Task: estimate the r²SCAN result for CuAl3 in Pnma.
Answer: states at the Fermi level per eV per atom of its element (Cu 3d) 0.087 and states at the Fermi level per eV per atom of its element (Al 3p) 0.22

Q: What does r²SCAN give for Zr2Ti3Ge4 in No. 14?
A: The states at the Fermi level per eV per atom of its element (Zr 4d) is 0.71, the states at the Fermi level per eV per atom of its element (Ti 3d) is 1.13, the states at the Fermi level per eV per atom of its element (Ge 4s) is 0.007 and the states at the Fermi level per eV per atom of its element (Ge 4p) is 0.096.